Crystal, Symmetry, Functional, Spin magnetisation [T]
Fe3Ni4Al, I4/mmm, r²SCAN + spin-orbit coupling, 1.41